Calculated properties

| Crystal | Space group | Method | Hole mass (in the ab plane) [m_e] | Hole mass (along c) [m_e] |
|---|---|---|---|---|
| chalcopyrite AgAlS2 | I-42d | r²SCAN | 1.9 | 3.5 |
| Rb2NaTiOF5 | I4mm | r²SCAN | 6.0 | 10 |